First-principles data

At the PET-OMAD-S (machine-learned potential) level, Pb5SnS2Te4 [No. 6] (-2.4% biaxial strain parallel to (100)) shows a softest optical mode frequency at q = 0 (negative if unstable) of 29.80 cm^-1.
At the PBEsol level, Sc2S3 (scandium(III) sulfide) [No. 12] shows a softest optical mode frequency at q = 0 (negative if unstable) of 129.4 cm^-1.
At the PBEsol level, SrNiCuSi [P-6m2] shows a softest optical mode frequency at q = 0 (negative if unstable) of 49.46 cm^-1, a ρ_ph(300 K) in the ab plane of 9.154 μΩ-cm, a phonon-limited electrical resistivity ρ_c at room temperature of 92.26 μΩ-cm, an electron-phonon coupling strength λ of 0.277 and a mean free path of electrons at room temperature of 9.892 nm.
At the PET-OMat-S (machine-learned potential) level, Ca3YLu2Co6 [Cmmm] shows a softest optical mode frequency at q = 0 (negative if unstable) of 66.52 cm^-1.
According to PBEsol, Pd2Ni3Sn2 [No. 166] has a softest optical mode frequency at q = 0 (negative if unstable) of 66.06 cm^-1.
According to PET-MAD-S 1.6 (machine-learned potential), TaRu5Al4 [No. 123] has a softest optical mode frequency at q = 0 (negative if unstable) of 67.89 cm^-1.
At the SevenNet-0 (machine-learned potential) level, Lu2Mg [No. 194] shows a softest optical mode frequency at q = 0 (negative if unstable) of 41.08 cm^-1.
At the PBEsol level, GaAl3P2Sb2 [R3m] (+1.2% shear strain between [11-20] and [1-100]) shows a softest optical mode frequency at q = 0 (negative if unstable) of 40.51 cm^-1.
According to PBE0, cadmium germanium phosphide chalcopyrite (+1% biaxial strain parallel to (001)) has a softest optical mode frequency at q = 0 (negative if unstable) of 67.94 cm^-1.
At the PET-OMAD-S (machine-learned potential) level, Na2Cs [No. 194] shows a softest optical mode frequency at q = 0 (negative if unstable) of 19.82 cm^-1.
At the PBEsol level, LaZrCo2Pb2 [No. 164] shows a softest optical mode frequency at q = 0 (negative if unstable) of 88.52 cm^-1.
According to rev-vdW-DF2, 1T-HfS2 [P-3m1] has a softest optical mode frequency at q = 0 (negative if unstable) of 148.1 cm^-1, an average lattice thermal conductivity at room temperature of 12.20 W m⁻¹ K⁻¹, a basal-plane (⊥ c) lattice thermal conductivity at room temperature of 16.95 W m⁻¹ K⁻¹, a κ_L,c(300 K) of 2.713 W m⁻¹ K⁻¹ and a mean κ_lat of the monoisotopic crystal at room temperature of 12.29 W m⁻¹ K⁻¹.